First-principles data

ordered BeZnS$_{1.25}$Se$_{0.75}$ (R3m) by DFT (r2SCAN) → unit cell volume (hexagonal axes, 48 atoms) 867.9 Å³
SnGeO$_{2}$ (P2$_{1}$) by hybrid DFT (HSE06) → unit cell volume 130.9 Å³, number of formula units Z 2
TiNb$_{4}$AlC$_{2}$ (P$\bar{6}$m2) by TM → unit cell volume 117.6 Å³, number of atoms in the cell 8
ordered In$_{0.5}$Ga$_{0.5}$P$_{0.5}$Sb$_{0.25}$As$_{0.25}$ (Pmm2) by DFT (PBE) → unit-cell volume (8 atoms) 212.3 Å³
Bi$_{2}$ScAlO$_{6}$ (R3) by SevenNet-l3i5 (machine-learned potential) → unit-cell volume (hexagonal axes) 379.6 Å³, number of atoms in the cell 30
Cd$_{2}$SiS$_{4}$ (P$\bar{4}$2m) by DFT (r2SCAN) → volume of the unit cell 168.2 Å³, number of atoms in the cell 7
CaAuZn (Pnma) by DFT (PBEsol) → cell volume V (Z = 4) 246.8 Å³, volume per atom 20.57 Å³
Cd$_{2}$Hg$_{2}$ZnSe$_{5}$ (Cm) by Stillinger-Weber (force field) → conventional cell volume 536.1 Å³, number of formula units Z 2, volume per atom 26.80 Å³
Ga2InBN4 (P3m1) by r²SCAN+rVV10 → volume of the unit cell 82.59 Å³, number of formula units Z 1
cesium tetrabromomanganate(II) (I4/mmm) by r²SCAN+rVV10 (remark: not the ground state) → volume of the conventional unit cell (Z = 2) 504.4 Å³
Cr2N (P-31m) by r²SCAN+D3 → unit cell volume 91.08 Å³, number of formula units Z 3
AuCu$_{6}$Si (P$\bar{6}$m2) by DFT (PBEsol) → conventional cell volume 97.94 Å³, number of formula units Z 1